Simulation summary

rocksalt yttrium mononitride
functional: HSE06
calculated band gap: 1.10 eV
measured: band gap = 1.5 eV

ordered Sn3.5Ge3Si0.5Pb (Pm)
functional: optB88-vdW
calculated band gap: 0.00 eV